Computed values

crystal, symmetry, method, result
Sr₂YPt₉, "R-3m, #166", r2SCAN meta-GGA, energy above hull 51 meV/atom; cohesive energy 5.73 eV/atom; states at Fermi level 0.61 per eV per atom; unenhanced Sommerfeld coefficient 17.2 mJ/(mol K²); density 14.76 g/cm³; formation energy with spin-orbit coupling -0.794 eV/atom
HgCdPo2, R3m, r2SCAN+rVV10, energy above hull 16 meV/atom; cohesive energy 1.90 eV/atom; states at Fermi level 0.01 per eV per atom; unenhanced Sommerfeld coefficient 0.08 mJ/(mol K²); density 8.01 g/cm³; formation energy with spin-orbit coupling -0.112 eV/atom
Nb₁₂Zn₃Al, "Pmmm, #47", r2SCAN meta-GGA, energy above hull 64 meV/atom; cohesive energy 5.40 eV/atom; states at Fermi level 1.01 per eV per atom; unenhanced Sommerfeld coefficient 38.2 mJ/(mol K²); density 8.10 g/cm³
Zr₂PdZn, "P4/mmm, #123", r2SCAN meta-GGA, energy above hull 59 meV/atom; cohesive energy 4.68 eV/atom; states at Fermi level 0.78 per eV per atom; unenhanced Sommerfeld coefficient 7.40 mJ/(mol K²); density 7.98 g/cm³
Mg₅Zn₂Al, "P6₃/mmc, #194", r2SCAN meta-GGA, energy above hull 88 meV/atom; cohesive energy 1.87 eV/atom; states at Fermi level 0.29 per eV per atom; unenhanced Sommerfeld coefficient 5.44 mJ/(mol K²); density 2.82 g/cm³
Fe3Ni12Rh, P4/mmm, r2SCAN meta-GGA, energy above hull 15 meV/atom; cohesive energy 4.79 eV/atom; states at Fermi level 0.81 per eV per atom; unenhanced Sommerfeld coefficient 30.4 mJ/(mol K²); density 9.17 g/cm³
Sr₂MnGeSe₅, "Cmc2₁, #36", r2SCAN+rVV10, energy above hull 41 meV/atom; cohesive energy 4.11 eV/atom; states at Fermi level 0.10 per eV per atom; unenhanced Sommerfeld coefficient 2.07 mJ/(mol K²); density 5.00 g/cm³
Ca₃Ni₂Ge₃, "Cmcm, #63", r2SCAN meta-GGA, energy above hull 36 meV/atom; cohesive energy 3.99 eV/atom; states at Fermi level 0.65 per eV per atom; unenhanced Sommerfeld coefficient 12.16 mJ/(mol K²); density 4.77 g/cm³
Mg17GaAl11, Cm, r2SCAN meta-GGA, energy above hull 5 meV/atom; cohesive energy 2.49 eV/atom; states at Fermi level 0.32 per eV per atom; unenhanced Sommerfeld coefficient 21.5 mJ/(mol K²); density 2.27 g/cm³
La₈Co₃Ir, "Cm, #8", r2SCAN meta-GGA, energy above hull 146 meV/atom; cohesive energy 4.47 eV/atom; states at Fermi level 0.71 per eV per atom; unenhanced Sommerfeld coefficient 20.2 mJ/(mol K²); density 6.09 g/cm³; formation energy with spin-orbit coupling -0.066 eV/atom
Sc₅SeS₄, "R-3m, #166", r2SCAN meta-GGA, energy above hull 33 meV/atom; cohesive energy 5.50 eV/atom; states at Fermi level 0.59 per eV per atom; unenhanced Sommerfeld coefficient 13.9 mJ/(mol K²); density 3.94 g/cm³
Na₂Mg₂F₇, "Fd-3m, #227", r2SCAN meta-GGA, energy above hull 88 meV/atom; cohesive energy 4.18 eV/atom; states at Fermi level 1.08 per eV per atom; unenhanced Sommerfeld coefficient 27.9 mJ/(mol K²); density 2.80 g/cm³